Formula; Space group; System; Theory; Remark; Result
Eu2O2(CN2); No. 164; -; r2SCAN; -; volume 14.7 Å³ per atom
MnCo4Ga3; R-3m; -; r2SCAN; -; energy of formation -0.21 eV per atom
Y3Zr; No. 25; -; r2SCAN; -; "density 4.920 g/cm³; mean distance to the nearest neighbour 3.404 Å; lattice constant a 3.541 Å; lattice constant b 5.493 Å; lattice constant c 6.211 Å; mean distance from the Y site to its 12 nearest neighbours 3.503 Å"
LaAgPoS; No. 166; -; r2SCAN+rVV10; -; "band centre from the valence band top (filled shells, Po 6p) -2.23 eV; electrons per atom (filled shells, S 3p) 4.6; band centre from the valence band top (filled shells, S 3p) -2.90 eV"
Rb2NaInI4; No. 10; -; vdW-DF2; -; energy of formation -1.52 eV per atom
ML h-BN contacted by Zr(10-10); -; -; r2SCAN+rVV10; -; "unrelaxed work of separation 1.077 J/m²; spacing 2.431 Å; work function of the contact 3.724 eV; change of vacuum level on adding the sheet -0.763 eV"
HfFe4Si2; No. 58; -; r2SCAN; -; energy of formation -0.38 eV per atom
Sc2In3N5; R3m; (11-20) surface, 5.2 Å film; HSE06; -; computed band gap 1.58 eV
La2SiO5; No. 15; v(O) defect, site 4e at 0 0.25 0.25; r2SCAN with HSE06 band edges; further charges may be stable; emission width at 300 K (hole capture at charge +1) 0.63 eV
La2Ir3Si5; No. 72; -; r2SCAN; -; "plasma frequency 2.33 eV; rms Fermi velocity 3.29 ×10⁵ m/s; resistivity times mean free path 32.9 ×10⁻¹⁶ Ω m²; lowest plasma frequency 2.07 eV; highest plasma frequency 2.76 eV; resistivity times mean free path along best axis 25.4 ×10⁻¹⁶ Ω m²"
MoCoPt2; No. 2; -; r2SCAN; the magnetic order is undecided; "largest atomic moment 2.02 μB; magnetisation 0.37 T; size of the spin polarisation at Fermi level 15 %; lead of parallel spins over the best other order 0.0 meV per magnetic atom"
Na2HPO4; No. 14; -; HSE06; -; "computed least direct gap 6.82 eV; computed band gap with spin-orbit coupling 6.76 eV"
Bi3SbO7; P-1; (110) surface; r2SCAN+rVV10; -; surface energy 0.58 J/m²
C15H17FeI2N2O3; No. 2; -; r2SCAN+rVV10; -; nearest neighbours (C–I) 2.10 Å
GaNbO4; No. 82; -; r2SCAN; -; "lowest optical phonon at the zone centre (negative if imaginary) 13.57 cm⁻¹; mean electronic relative permittivity 2.352; long-wavelength refractive index (mean over directions) 1.534; birefringence (extraordinary less ordinary index) 0.000"
La4InSnO; No. 63; -; r2SCAN; -; "mean Bader basin volume (La) 26.3 Å³; mean Bader basin volume (In) 44.5 Å³; mean Bader basin volume (Sn) 47.4 Å³; mean Bader basin volume (O) 13.8 Å³"
Au8Zn2Al3; No. 65; -; r2SCAN; -; "states at the Fermi level per eV per atom of its element (Au 5d) 0.080; states at the Fermi level per eV per atom of its element (Zn 3d) 0.006; states at the Fermi level per eV per atom of its element (Al 3p) 0.30"
Cs3TcH8; No. 121; -; r2SCAN; -; energy of formation -0.29 eV per atom
TlCuPdCl6; No. 5; -; HSE06; -; computed band gap 1.57 eV
Ag4Mn3O8; No. 155; -; r2SCAN+U; -; "hole mass (in the ab plane) 4.5 m_e; hole mass (along c) 2.9 m_e"
Ti3CrO; Pm-3m; -; PBEsol+DMFT at 600 K with a fixed double counting; -; magnetic ions' share of the states at the poorer edge of the gap by DMFT, taken as 0 if there is no gap or a wide band sets it 0.00 %
InGa2; Imma; -; r2SCAN; -; "electrons per atom (filled shells, Ga 4p) 2.0; band centre from the Fermi level (filled shells, Ga 4p) -3.73 eV"
SmAsO4; No. 88; at 300 K; r2SCAN; -; "median free path (heat carriers) 47 nm; median speed (heat carriers) 3.1 km/s; median lifetime (heat carriers) 11 ps"
Mg2Rh5GaB2; No. 127; -; r2SCAN; -; "mean phonon frequency (Mg) 246 cm-1; mean phonon frequency (Rh) 173 cm-1; mean phonon frequency (Ga) 190 cm-1; mean phonon frequency (B) 480 cm-1"